At the r2SCAN+rVV10 level, CaHBr (space group P4/nmm) shows a unit cell volume (6 atoms) of 115.9 Å³.
According to MACE-MPA-0 (machine-learned potential), hexagonal Ti2NbGe3 (space group P-6m2) has a conventional cell volume of 98.61 Å³, a number of formula units Z of 1 and a volume per atom of 16.43 Å³.
According to B1WC, wurtzite magnesium telluride has a unit-cell volume of 132.2 Å³ and a number of atoms in the cell of 4.
At the r2SCAN meta-GGA level, trigonal CaZn2As2 (space group P-3m1) shows a volume of the unit cell (Z = 1) of 104.0 Å³.
At the rev-vdW-DF2 level, tetragonal stannane (SnH4) (space group I-42m) shows a volume of the unit cell of 163.0 Å³, a number of atoms in the cell of 10 and a volume per atom of 16.30 Å³.
At the DFT (PBE) level, VCrN2 (space group Pmm2) shows a unit cell volume of 33.40 Å³ and a number of formula units Z of 1.
At the PET-MAD-S 1.6 (machine-learned potential) level, Ti6MnCo (space group Cmmm) shows a volume of the unit cell of 241.6 Å³ and a number of formula units Z of 2.
According to r2SCAN+rVV10, trigonal Hf4MoSe8Te2 (space group P3m1) has a cell volume V of 378.2 Å³ and a number of formula units Z of 1.
According to DFT (PBE), tetragonal Si2CGe (space group P-4m2) has a unit-cell volume (Z = 1) of 61.31 Å³ and a volume per atom of 15.33 Å³.
According to r2SCANh, monoclinic dicopper tin trisulfide has a cell volume of 479.0 Å³ and a number of formula units Z of 4.
At the r2SCAN meta-GGA level, tetragonal Ni2PdSb (space group I4/mmm) shows a conventional cell volume (16 atoms) of 221.8 Å³.
At the r2SCAN+D4 level, orthorhombic cesium peroxide (CsO) (space group Cmce) shows a unit-cell volume (16 atoms) of 416.4 Å³.